DFT results

* ScAlN₂(010) (Pmc2₁) deposited on NiSi(001) (Pnma): r2SCAN+rVV10 (remark: carriers leaked into the film; an idealized interface; this method failed its lab check) inverse interface capacitance with relaxed ions -0.2 m²/F, added equivalent oxide thickness with relaxed ions -0.1 Å
* YScO₃(001) (Pnma) deposited on Co(10-11) (P6₃/mmc), which rearranged: r2SCAN+rVV10 (remark: an idealized interface; this method failed its lab check) inverse interface capacitance with relaxed ions -1.5 m²/F, added equivalent oxide thickness with relaxed ions -0.5 Å